Simulation summary

## Au1 Cl1 I2 K4 (space group P-1, #2)
PET-OMAD-S (machine-learned potential) results
enthalpy of formation: -1.27 eV per atom

## calcium peroxide (space group Pnnm, #58)
r2SCAN results
enthalpy of formation: -2.09 eV per atom
experimental value: CaO2 (I4/mmm): formation enthalpy -661 kJ/mol (298 K)

## Mg-Hf-Ni compound MgHfNi4 (space group F-43m, #216)
BEEF-vdW results
enthalpy of formation: -0.40 eV per atom

## Ag1 Ba1 La1 S2 Se1 (space group Cmcm, #63)
r²SCAN+rVV10 results
enthalpy of formation: -1.90 eV per atom

## TiGe2O6 (space group C2/c)
r2SCAN results
enthalpy of formation: -2.27 eV per atom

## Ta-Nb-W-Ru compound TaNb2W2Ru (space group Cmmm, #65)
HSE06 results
enthalpy of formation: -0.09 eV per atom

## La-Mg-Pd compound LaMg3Pd2 (space group P6/mmm, #191)
r2SCAN results
enthalpy of formation: -0.58 eV per atom

## aluminum tantalum selenide AlTaSe4 (space group P2/m, #10)
optB88-vdW results
remark: doubtful: it includes the strain energy of another functional's geometry
enthalpy of formation: -0.78 eV per atom

## Ag1 Cu1 Ga1 In1 S4 (space group I-4, #82)
r2SCAN results
enthalpy of formation: -0.64 eV per atom

## Hf-Ni-Cu compound Hf4Ni3Cu (space group Pmm2, #25)
r2SCAN results
enthalpy of formation: -0.40 eV per atom

## tantalum hemicarbide (space group Pnma, #62)
SevenNet-l3i5 (machine-learned potential) results
enthalpy of formation: -0.60 eV per atom
experimental value: Ta2C (P-3m1): formation enthalpy -197.5 kJ/mol (298 K)

## Ni-Pt-Al compound Ni7PtAl4 (space group Pm, #6)
r²SCAN+rVV10 results
enthalpy of formation: -0.55 eV per atom

## lutetia (space group R-3c, #167)
PBEsol results
enthalpy of formation: -3.57 eV per atom
experimental value: Lu2O3 (body-centred cubic, Ia-3): formation enthalpy -448.9 kcal/mol (298.15 K)

## Sc-Ir-Cu-Ga compound Sc2IrCuGa4 (space group Amm2, #38)
r2SCAN results
enthalpy of formation: -0.68 eV per atom

## Heusler Ru2VSi
revPBE results
enthalpy of formation: -0.55 eV per atom

## Cd2 Hg2 S3 Se5 Zn4 (space group Pm, #6)
r2SCAN results
remark: doubtful: it includes the strain energy of another functional's geometry
enthalpy of formation: -0.65 eV per atom

## Ag1 As1 Fr2 S4 (space group P-1, #2)
r²SCAN+rVV10 results
enthalpy of formation: -0.77 eV per atom

## Pt-Ni-Cu-Al compound PtNi2Cu3Al6 (space group I4mm, #107)
HSE06 results
enthalpy of formation: -0.55 eV per atom

## In4GaSb5 (space group Imm2)
PET-OMat-S (machine-learned potential) results
enthalpy of formation: -0.11 eV per atom

## B1 Nb2 Sb1 (space group P63/mmc, #194)
LDA results
enthalpy of formation: -0.51 eV per atom

## praseodymium cobalt germanide PrCoGe2 (space group Cmcm, #63)
r2SCAN results
enthalpy of formation: -0.63 eV per atom

## Cr-Co-Ni compound Cr2Co3Ni3 (space group Fmmm, #69)
PBEsol results
remark: doubtful
enthalpy of formation: 0.02 eV per atom

## hexagonal holmium manganite (space group P63cm, #185)
PBE0 results
enthalpy of formation: -2.91 eV per atom

## yttrium indium sulfide Y4In5S13 (space group Pbam, #55)
r2SCAN results
enthalpy of formation: -1.45 eV per atom

## Ti4RhIr (space group P4/mmm)
r2SCAN results
enthalpy of formation: -0.72 eV per atom

## lanthanum palladium silicide La2Pd5Si3 (space group Cmc21, #36)
r2SCAN results
enthalpy of formation: -0.85 eV per atom

## Cs-K compound Cs6K7 (space group P63/mmc, #194)
r2SCAN results
enthalpy of formation: 0.00 eV per atom

## Sc-Mg-Pd compound Sc2MgPd (space group P4/mmm, #123)
r2SCAN results
enthalpy of formation: -0.47 eV per atom

## holmium gold telluride Ho7Au2Te2 (space group C2/m, #12)
r2SCAN results
enthalpy of formation: -0.97 eV per atom

## NiPtP (space group P21/m)
r2SCAN results
enthalpy of formation: -0.45 eV per atom

## Cu13Fe2Ge2S16 (space group P-43m)
r2SCAN results
enthalpy of formation: -0.39 eV per atom

## As1 K3 Nb2 Se11 (space group Cc, #9)
r²SCAN+rVV10 results
enthalpy of formation: -0.85 eV per atom